Cd5SeS4 (R3m) by r2SCAN and r2SCAN+rVV10 -> largest Pockels coefficient 3.84 pm/V, largest n3r 52.1 pm/V, largest n3r over the permittivity along the field 5.72 pm/V
AlSb (F-43m) by r2SCAN and r2SCAN+rVV10 -> largest Pockels coefficient 2.14 pm/V, largest n3r 69.1 pm/V, largest n3r over the permittivity along the field 6.04 pm/V, refractive index 3.186 [experiment: refractive index = 3.4 (zincblende, at 785 nm)]